Calculated properties

Compound, Symmetry, System, Method, Result
monazite-type strontium selenate, -, "Hᵢ, in equilibrium with the host's decomposition products", r²SCAN with HSE06 band edges, defect formation enthalpy with the Fermi energy at midgap 1.14 eV
BiSc6Te4, Cmcm, (001) surface, DFT-r2SCAN, surface formation energy 0.58 J m⁻²
orthorhombic WPdB, "Cmcm, no. 63", -, DFT-r2SCAN, elastic modulus c44 170 GPa; elastic modulus c55 185 GPa; elastic modulus c66 171 GPa
CaMn2(P2O7)2, P1, -, r²SCAN+U, energy above the ground-state hull 42 meV/atom; density 2.75 g/cm^3